{"formula": "Sc2ZrNbN4", "sg": "P2/m", "xc": "r2SCAN meta-GGA", "small-sphere absorption in water over the 400–700 nm range [μm²/μm³]": 42, "small-sphere absorption in water over the 700–1350 nm range [μm²/μm³]": 4.5}
{"formula": "GdTa3O9", "sg": "P21/m", "xc": "r2SCAN shifted to the HSE06 gap", "refractive index n (λ → ∞)": 2.13, "optical dielectric constant": 4.55, "real part of the complex refractive index at 589 nm": 2.19, "long-wavelength birefringence": 0.083, "Δn(589 nm)": 0.096, "Abbe value": 30}
{"formula": "Li3BiMnO6", "sg": "C2", "xc": "r2SCAN+U", "magnitude of CQ(Mn) [MHz]": 11.6, "highest pure quadrupole resonance frequency of manganese [MHz]": 3.46}
{"formula": "Ta4Co3", "sg": "#191", "xc": "v2-sregTM", "calculated energy gap [eV]": 0.00}
{"formula": "La2RhIn8", "sg": "#123", "case": "[001]–[110] shear strain: +0.75%", "xc": "DFT (PBEsol)", "near-Fermi-level density of states (DOS, window half-width ≈ 0.4 eV) [states/eV per atom]": 0.416, "energy relative to the unstrained structure [meV atom⁻¹]": 0.168, "shear stress σs [GPa]": 0.293}
{"formula": "Au4Ag3", "sg": "#71", "case": "(110) slab, 11.7-Å-thick slab", "xc": "r2SCAN+SOC", "near-Fermi-level density of states (DOS, window half-width ≈ 0.2 eV) [states/eV per atom]": 0.289}
{"formula": "In0.0625Al0.8125Ga0.125N/Al0.9375Ga0.0625N (substrate: AlN(0001))", "xc": "HSE06 + spin-orbit coupling", "remark": "this method failed a lab check: barrier for holes", "valence band step from the second layer to the first layer [eV]": 0.212}
{"formula": "amorphous arsenic-tellurium-selenium-sulfur (15 at.% As, 33 at.% Te, 26 at.% Se and 26 at.% S)", "xc": "r2SCAN+rVV10", "remark": "a learned potential made the glass", "dens. [g/cm³]": 4.468, "Young's modulus of elasticity [GPa]": 15.908, "average coordination number": 2.211, "average bond length d_avg [angstrom]": 2.470, "formation energy [eV/atom]": 0.062}
{"formula": "Cs2Cu2Te3", "sg": "P-1", "xc": "r2SCAN+rVV10", "electron effective mass along a direction 15° from [111] [mₑ]": 0.20, "electron effective mass at 26° from the normal to the bc plane [mₑ]": 1.8, "electron effective mass along a direction 16° from [11−1] [mₑ]": 1.8}
{"formula": "BaCuScSe3", "sg": "#11", "xc": "r2SCAN+rVV10", "CBM effective mass [mₑ]": 0.58}
{"formula": "ordered GeSe0.25S0.75", "sg": "#2", "xc": "r2SCAN+rVV10", "r.m.s. amplitude of vibration of germanium parallel to the a axis at 298 K [angstrom]": 0.119, "RMS atomic displacement (Ge, b axis, 298 K) [angstrom]": 0.119, "√⟨u_c²⟩ of Ge at 298 K [angstrom]": 0.119, "r.m.s. amplitude of vibration of selenium parallel to the a axis at 298 K [angstrom]": 0.108, "RMS atomic displacement (Se, b axis, 298 K) [angstrom]": 0.109, "√⟨u_c²⟩ of Se at 298 K [angstrom]": 0.115}
{"formula": "YScNi2Bi2", "sg": "#6", "xc": "r2SCAN meta-GGA", "energy above hull (E_hull) [meV atom⁻¹]": 11, "cohesive energy Ec [eV/atom]": 4.39, "crystallographic density Dx [g/cm³]": 8.74, "heat of formation with spin-orbit effects included [eV/atom]": -0.677}
{"formula": "double perovskite Ca2InTaO6", "xc": "HSE06 hybrid DFT", "calculated energy gap [eV]": 5.66}
{"formula": "omega-IrCu2Al7", "xc": "r2SCAN meta-GGA", "crystallographic density Dx [g/cm³]": 5.60, "energy relative to the most stable decomposition products [meV atom⁻¹]": 3, "cohesive energy Ec [eV/atom]": 4.43, "N(EF) [per eV per atom]": 0.23}
{"formula": "YIr2GaB", "sg": "Cmcm", "xc": "r2SCAN meta-GGA", "L*": 74, "a*": 1, "colour coordinate b*": 4, "C* (CIELAB color)": 5}
{"formula": "BiAlBr6", "sg": "P-1", "case": "electrons", "xc": "r2SCAN + spin-orbit coupling", "maximum power factor divided by relaxation time at 300 K [×10¹⁰ W/(m K² s)]": 6.6, "maximum power factor divided by relaxation time at 600 K [×10¹⁰ W/(m K² s)]": 7.6, "maximum power factor divided by relaxation time at 900 K [×10¹⁰ W/(m K² s)]": 6.4}